According to DFT (r2SCAN), BaCu₃ (R3̄m) has a field gradient Vzz (Ba) of -14.9 ×10²¹ V/m², a field gradient's asymmetry (Ba) of 0.00, a quadrupole coupling size (Ba) of 85.0 MHz and a highest NQR line (Ba) of 42.5 MHz.
At the r2SCAN + SOC level, mobile electrons in ordered Mg₀.₇₅Zn₀.₂₅Se (P4̄3m) shows a Seebeck coefficient at 600 K (doping 1e+18 per cm³) of -379 μV/K, a Seebeck coefficient at 600 K (doping 1e+19 per cm³) of -191 μV/K and a Seebeck coefficient at 600 K (doping 1e+20 per cm³) of -62 μV/K.
According to HSE06 + SOC, mobile electrons in chondrodite Mg₅Si₂O₈F₂ has a Seebeck coefficient at 300 K (doping 1e+18 per cm³) of -387 μV/K, a Seebeck coefficient at 300 K (doping 1e+19 per cm³) of -198 μV/K and a Seebeck coefficient at 300 K (doping 1e+20 per cm³) of -60 μV/K.
At the hybrid DFT (HSE06) level, the (010) surface of LuNbO4 (P2/c) (ending in 2 O over Lu, from the bulk band edges) shows a surface electron affinity of 3.62 eV.
At the hybrid DFT (HSE06) level, HgBeTe₂ (I4̄2d) shows a calculated least direct gap of 1.91 eV.
At the DFT (r2SCAN) level, Y₂TiS₅ (Pnma) shows an energy above hull of 43 meV/atom, a cohesive energy of 5.49 eV/atom and a density of 4.14 g/cm³.
According to DFT (r2SCAN), ordered FeSe₀.₅S₁.₅ (Pm) (at 600 K) has a lattice thermal conductivity of 13 W/(m K), an isotopically pure lattice thermal conductivity of 14 W/(m K), a lattice thermal conductivity in 100 nm grains of 10 W/(m K), a lattice thermal diffusivity of 4.7 mm²/s, an isochoric heat capacity of 2.79 MJ/(m³ K) and a heat capacity weighted anharmonic linewidth percent of frequency of 0.59.
According to r2SCAN+rVV10, W₃MoTe₂Se₆ (P6̄m2) (at 600 K) has a frequency below which heat is carried in 100 nm grains (50%) of 75 cm-1 and a frequency below which heat is carried in 100 nm grains (90%) of 115 cm-1.
At the DFT (r2SCAN) level, KSmPdO₃ (C2/m) shows an electronic permittivity of 5.11, an ionic permittivity of 8.00, a refractive index of 2.26, a birefringence of 0.536, a reflectance below the gap of 0.149 and an electronic polarisability of 12.6 Å³ per formula unit.
At the r2SCAN+rVV10 level, Im-3m Ra(110) on Pm-3m MgPd(110) shows a work of separation of 1.37 J/m², a shortest distance across of 3.08 Å and a contact potential of -1.83 eV.
At the PET-OMat-S (machine-learned potential) level, SbInF₆ (R3̄) shows a lowest optical phonon at the zone centre (negative if imaginary) of 68.47 cm⁻¹.
According to DFT (r2SCAN), EuRh₂P₂ (I4/mmm) has a field gradient Vzz (P) of 5.19 ×10²¹ V/m² and a field gradient's asymmetry (P) of 0.00.
At the r2SCAN with HSE06 band edges level, V_Sn in Ti₂Pt₂SnSi (Pm) (site 1b at 0.37 0.5 0.62) (remark: further charges may be stable) shows a transition level above valence band (-1/-2) of 0.94 eV and a transition level below conduction band (-1/-2) of 0.49 eV.
According to r2SCAN + SOC, p-type transport in ZnV₂O₆ (zinc metavanadate) (P1̄) has a Seebeck coefficient at 900 K (doping 1e+18 per cm³) of 815 μV/K, a Seebeck coefficient at 900 K (doping 1e+19 per cm³) of 616 μV/K, a Seebeck coefficient at 900 K (doping 1e+20 per cm³) of 418 μV/K and a Seebeck coefficient at 900 K (doping 1e+21 per cm³) of 219 μV/K.
According to DFT-PBEsol, In₃Al₃Sb₂As₄ (P3m1) (at 4 GPa) (remark: without LO-TO splitting) has a highest zone-center phonon of 387 cm⁻¹.
At the r2SCAN+U level, CeMn(PO₄)₂ (P3̄m1) shows a formation energy of -2.76 eV per atom.
According to DFT (r2SCAN), Tb₃Pd₇P₄ (C2/m) has an elastic constant (C46) of -5.8 GPa.
At the DFT (r2SCAN) level, Mg4Au5Ge (P4/mmm) (remark: metallic, and in good metals electrons carry most of the heat) shows a bulk over shear modulus of 3.76, a longitudinal sound speed of 3.44 km/s, a transverse sound speed of 1.52 km/s, a mean sound speed of 1.72 km/s, a Debye temperature of 197 K and a minimum lattice thermal conductivity of 0.53 W/(m K).
According to HSE06 + SOC, the zinc oxide/CdZnO (Cd fraction 0.25) heterojunction, pseudomorphic on In₀.₂₅Ga₀.₇₅N(0001) (remark: this method failed a lab check: barrier for holes) has a hole barrier from the first layer into the second of -0.0932 eV.
According to DFT (r2SCAN), the (041) surface of TlFe₂S₂ (Cmcm) (terminated by a half layer of Tl, with S beneath, from the bulk band edges) has a surface electron affinity of 3.61 eV.
At the DFT (r2SCAN) level, LaCuOSe (P4/nmm) shows an electron density of states mass of 0.83 m_e, an effective density of conduction states at 300 K of 1.9e+19 per cm³, a distance to the next conduction band of 0.22 eV, a hole mass of 0.87 m_e, a hole density of states mass of 2.0 m_e and an effective density of valence states at 300 K of 7.1e+19 per cm³. Experimentally, LaCuOSe (P4/nmm) has a hole mass of 1.6 m_e (1.7e+21 carriers per cm³, 298 K, Mg-doped, degenerate p-type, epitaxial film, free-carrier absorption).
According to DFT (r2SCAN), Zr₂Nb₂Rh (I4/mmm) has a superconducting temperature at other mu star (0.10) of 6.1 K and a superconducting temperature at other mu star (0.16) of 3.1 K.
According to vdW-DF3-opt2, HgSnAs₂ (I4̄2d) has a formation energy of 0.04 eV per atom.
At the r2SCAN+rVV10 level, C₁₈H₁₁ClN₂S (P1̄) shows an electron mass (at 22° from the normal to the bc plane) of 3.6 m_e and an electron mass (at 19° from b) of 14 m_e.